Computed values

YGe2 in Cmmm by r2SCAN meta-GGA => mean ε2 of the transitions between bands from 800 to 2500 nm 45.4, mean absorption of a small sphere in water from 700 to 1350 nm 4.3 μm² per μm³, mean absorption of a small sphere in water from 400 to 700 nm 15.2 μm² per μm³
SrSn₃Te₄ in P4/mmm by r2SCAN+rVV10 => gap slope with pressure -61.9 meV/GPa, calculated gap slope with log volume 2.69 eV, calculated least direct gap slope with log volume 2.69 eV, hydrostatic bulk modulus 43.4 GPa
MgZnAl2 in I-4m2 by r2SCAN meta-GGA => resistivity times mean free path along worst axis 7.42 ×10⁻¹⁶ Ω m²
BaMn₂(PO₄)₂ in I4₁/acd by r2SCAN+U => hole mass (in the ab plane) 3.0 m_e, hole mass (along c) 8.9 m_e
Sr₂Zn₃Al₅ in Ibam by r2SCAN meta-GGA => field gradient Vzz (Sr) 2.33 ×10²¹ V/m², field gradient's asymmetry (Sr) 0.07, quadrupole coupling size (Sr) 17.2 MHz, highest NQR line (Sr) 2.87 MHz
Ca₂Y₄O₄TeF₆ in I4/mmm by r2SCAN meta-GGA => magnetic moment 0.0 μB/atom
Sn₃ZnO₄ in Amm2, -3% biaxial strain in the (001) plane, other dimensions held by r2SCAN+D3(BJ) (remark: without LO-TO splitting) => highest zone-center phonon 583 cm-1
Co₂Sb₃Te in Pm by r2SCAN meta-GGA => plasma frequency 2.89 eV, rms Fermi velocity 5.26 ×10⁵ m/s, resistivity times mean free path 31.6 ×10⁻¹⁶ Ω m², lowest plasma frequency 2.03 eV, highest plasma frequency 3.85 eV, resistivity times mean free path along best axis 18.6 ×10⁻¹⁶ Ω m²